Simulation summary

NaCm2F8 [C2/m]
functional: r2SCAN
M_tot: 13 μB per formula unit
magnetisation μ0M: 1.00 T
spin polarization at the Fermi level: 100 %

Rb2LiCmBr6 [Fm-3m]
functional: r2SCAN+rVV10
M_tot: 7 μB per formula unit
magnetisation μ0M: 0.25 T